compound; space group; theory; result
FeCo2Ga4; I4/mmm; r2SCAN; "rigidity modulus 79.5 GPa; Young's modulus 199 GPa; Poisson ratio (ν) 0.25; theoretical density 8.09 g/cc; incompressibility K 133 GPa; universal elastic anisotropy index 0.56"
Cr6GaGe; Pm-3; r2SCAN; "rigidity modulus 96.6 GPa; Young's modulus 209 GPa; Poisson ratio (ν) 0.08; theoretical density 7.20 g/cc; incompressibility K 83.7 GPa; universal elastic anisotropy index 0.01"
Sr3CaMn2FeO10; I4mm; r²SCAN+U; "rigidity modulus 96.0 GPa; Young's modulus 239 GPa; Poisson ratio (ν) 0.24; theoretical density 5.26 g/cc; incompressibility K 155 GPa; universal elastic anisotropy index 0.06"
La4Ti3O12; R-3; r2SCAN; "rigidity modulus 78.0 GPa; Young's modulus 202 GPa; Poisson ratio (ν) 0.30; theoretical density 6.32 g/cc; incompressibility K 163 GPa; universal elastic anisotropy index 0.45"
Y2Rh3Ge5; Ibam; r2SCAN; "rigidity modulus 44.2 GPa; Young's modulus 120 GPa; Poisson ratio (ν) 0.35; theoretical density 7.96 g/cc; incompressibility K 133 GPa; universal elastic anisotropy index 1.0"
Ba10Bi4O3; I4/mmm; r²SCAN+rVV10; "rigidity modulus 20.7 GPa; Young's modulus 52.9 GPa; Poisson ratio (ν) 0.28; theoretical density 6.52 g/cc; incompressibility K 39.2 GPa; universal elastic anisotropy index 0.08"
Rb3S2F; R-3c; r²SCAN+rVV10; "rigidity modulus 9 GPa; Young's modulus 24 GPa"
VRh2; Cmcm; r2SCAN; "rigidity modulus 108 GPa; Young's modulus 283 GPa"
Ga3Sn(BO3)4; R32; r2SCAN; "rigidity modulus 79.0 GPa; Young's modulus 208 GPa; Poisson ratio (ν) 0.32; theoretical density 4.88 g/cc; incompressibility K 181 GPa; universal elastic anisotropy index 0.69"
Ta8W; I4/mmm; r2SCAN; "rigidity modulus 73.6 GPa; Young's modulus 198 GPa; Poisson ratio (ν) 0.35; theoretical density 16.9 g/cc; incompressibility K 213 GPa; universal elastic anisotropy index 0.01"
Hg3Cd8WSe12; P1; r²SCAN+rVV10; "rigidity modulus 10 GPa; Young's modulus 28 GPa"
CaLa2Zn4Si4; Immm; r2SCAN; "rigidity modulus 55.1 GPa; Young's modulus 134 GPa; Poisson ratio (ν) 0.22; theoretical density 5.17 g/cc; incompressibility K 79.1 GPa; universal elastic anisotropy index 0.24"
Ga2Se5; C2; r²SCAN+rVV10; "rigidity modulus 14 GPa; Young's modulus 33 GPa"
Ti2RhIr; Cmmm; r2SCAN; "rigidity modulus 74.0 GPa; Young's modulus 200 GPa; Poisson ratio (ν) 0.35; theoretical density 11 g/cc; incompressibility K 226 GPa; universal elastic anisotropy index 0.24"
YSc2MgRh4; R-3m; r2SCAN; "rigidity modulus 55.0 GPa; Young's modulus 145 GPa; Poisson ratio (ν) 0.32; theoretical density 7.54 g/cc; incompressibility K 134 GPa; universal elastic anisotropy index 0.05"
V4GaC2Sb; P-6m2; r2SCAN; "rigidity modulus 74.9 GPa; Young's modulus 195 GPa; Poisson ratio (ν) 0.30; theoretical density 6.84 g/cc; incompressibility K 161 GPa; universal elastic anisotropy index 0.17"
RhGa5; I4/mcm; r2SCAN; "rigidity modulus 32.3 GPa; Young's modulus 87.1 GPa; Poisson ratio (ν) 0.35; theoretical density 7.49 g/cc; incompressibility K 91.0 GPa; universal elastic anisotropy index 1.4"
Mn3B; P2_1/m; r2SCAN; "rigidity modulus 67 GPa; Young's modulus 164 GPa"
Au2SiTe4; I-42m; r²SCAN+rVV10; "rigidity modulus 10.3 GPa; Young's modulus 28.5 GPa; Poisson ratio (ν) 0.38; theoretical density 7.53 g/cc; incompressibility K 38.0 GPa; universal elastic anisotropy index 1.1"
GdRu4B4; I4_1/acd; r2SCAN; "rigidity modulus 116 GPa; Young's modulus 301 GPa; Poisson ratio (ν) 0.30; theoretical density 9.60 g/cc; incompressibility K 255 GPa; universal elastic anisotropy index 0.08"
Mg4Au3; R-3m; r2SCAN; "rigidity modulus 36.5 GPa; Young's modulus 94.0 GPa; Poisson ratio (ν) 0.29; theoretical density 8.54 g/cc; incompressibility K 74.2 GPa; universal elastic anisotropy index 0.16"
Sc2Mo3Si4; Pnma; r2SCAN; "rigidity modulus 110 GPa; Young's modulus 274 GPa; Poisson ratio (ν) 0.24; theoretical density 5.82 g/cc; incompressibility K 178 GPa; universal elastic anisotropy index 0.09"
C8H4MnO4; P2/c; r²SCAN+rVV10; "rigidity modulus 13.0 GPa; Young's modulus 32.5 GPa; Poisson ratio (ν) 0.25; theoretical density 2.11 g/cc; incompressibility K 18.3 GPa; universal elastic anisotropy index 4.0"
Sr2Pd2Al; Immm; r2SCAN; "rigidity modulus 25 GPa; Young's modulus 63 GPa"